Calculated properties

* Ag2CuO(SeO3) (Pc, #7): r²SCAN+rVV10 magnetic moment per formula unit 0.00 μB
* Sn7GeO16 (Immm, #71): HSE06 magnetic moment per formula unit 0.00 μB
* Li2ReCl6 (R-3, #148): DD-r²SCANH (remark: other calculations of this phase find no net moment) magnetic moment per formula unit 3.00 μB
* cubic LaAlO3 (Pm-3m): PBE magnetic moment per formula unit 0.00 μB
* CsKCa6Si2As2 (R3m, #160): r2SCAN magnetic moment per formula unit 0.00 μB
* KAg2BS3 (Imm2): r²SCAN+rVV10 magnetic moment per formula unit 0.00 μB
* Sc2RuPd (Fm-3m, #225): r2SCAN magnetic moment per formula unit 0.00 μB
* FeCo2P3 (Pnma, #62): r2SCAN magnetic moment per formula unit 0.00 μB
* Co4AlSi6P (P-43m, #215): r2SCAN magnetic moment per formula unit 0.00 μB
* Co7Sn4 (P-6m2): PBE (remark: another spin order may be lower) magnetic moment per formula unit 5.15 μB
* SrAuSn (P63/mmc, #194): r2SCAN magnetic moment per formula unit 0.53 μB
* Ba2GdHg10Zn (Immm, #71): PBE+U magnetic moment per formula unit 0.00 μB
* ThRh2B2 (I4/mmm, #139): PBEsol magnetic moment per formula unit 0.00 μB
* Sr2ZnSeO6 (I4/m, #87): r2SCAN magnetic moment per formula unit 0.00 μB
* K3Ag2Au2Se2 (P-3m1, #164): r2SCAN magnetic moment per formula unit 0.00 μB
* PdGa (P213): LDA magnetic moment per formula unit 0.00 μB
* CsUO3Cl (C2/m): r2SCAN magnetic moment per formula unit 0.00 μB
* cubic titanium trifluoride: WC magnetic moment per formula unit 1.0 μB
* antifluorite dirhodium phosphide: PBE magnetic moment per formula unit 0.00 μB
* W4PoO15 (P-1, #2): r²SCAN+U magnetic moment per formula unit 0.00 μB
* Na4Ni5Nb2O12 (P2, #3): r²SCAN+U magnetic moment per formula unit 0.00 μB
* Na4In3I13 (R3m, #160): PBE magnetic moment per formula unit 0.00 μB
* Na2LiAl2P3 (C2221, #20): r2SCAN magnetic moment per formula unit 0.00 μB
* NaAlGe2P4 (Pc, #7): r2SCAN magnetic moment per formula unit 0.00 μB
* Ca2AgAuO4 (Cmce, #64): r2SCAN magnetic moment per formula unit 0.00 μB
* CoTi2Se4 (C2/m, #12): r2SCAN (remark: other calculations of this phase find no net moment) magnetic moment per formula unit 1.14 μB
* Ba3Al2P4 (Pnma): r2SCAN magnetic moment per formula unit 0.00 μB
* Rh5Co (P4/mmm, #123): PBEsol magnetic moment per formula unit 0.00 μB
* Mn2Fe2Ni (I4mm, #107): r2SCAN (remark: another spin order may be lower) magnetic moment per formula unit 14.07 μB
* α-lithium oxide: r2SCAN magnetic moment per formula unit 0.00 μB
* rhombohedral perovskite potassium niobate: r²SCANh magnetic moment per formula unit 0.00 μB
* AlS (aluminum monosulfide) (R3m, #160): r²SCAN+rVV10 magnetic moment per formula unit 0.00 μB